Computed values

crystal & space group & system & theory & Sb Mössbauer isomer shift with respect to InSb [mm/s] & Sb quadrupole interaction eQV_zz [mm/s] & Sb-site Vzz [×10²¹ V/m²] & η of the EFG at Sb \\
\hline
tetragonal Mg8Sb & I4/mmm & 121Sb Mössbauer effect & r2SCAN meta-GGA & -1.05 & 2.96 & -6.76 & 0.00 \\
tetragonal CaInSb & I4/mmm & 121Sb Mössbauer effect & r²SCAN+rVV10 & 0.19 & -7.71 & 17.6 & 0.00 \\
orthorhombic RbSrSb & Pnma & 121Sb Mössbauer effect & r²SCAN+rVV10 & 1.36 & -0.97 & 2.20 & 0.13 \\
monoclinic YAg2SbSe4 & P2/m & 121Sb Mössbauer effect & r2SCAN meta-GGA & -7.63 & 0.75 & -1.71 & 0.68 \\
trigonal Ni2PtSb6 & P-31m & 121Sb Mössbauer effect & r2SCAN meta-GGA & -0.90 & -5.56 & 12.7 & 0.60 \\
monoclinic Y4RuSb & C2/c & 121Sb Mössbauer effect & r2SCAN meta-GGA & 1.39 & -4.57 & 10.4 & 0.16 \\
chalcopyrite ZnSnSb2 & - & 121Sb Mössbauer effect & r²SCAN+rVV10 & 0.06 & 11.43 & -26.1 & 0.60 \\
hexagonal Zr5InSb3 & P6_3/mcm & 121Sb Mössbauer effect & r2SCAN meta-GGA & 1.88 & -0.86 & 1.95 & 0.89 \\